Sr₃LaRh₈ in #160
functional: r2SCAN
electrons per atom (filled shells, La 5d): 2.3
band centre from the Fermi level (filled shells, La 5d): -2.28 eV
electrons per atom (filled shells, La 4f): 0.2
band centre from the Fermi level (filled shells, La 4f): -1.50 eV
electrons per atom (filled shells, Rh 4d): 8.4
band centre from the Fermi level (filled shells, Rh 4d): -1.98 eV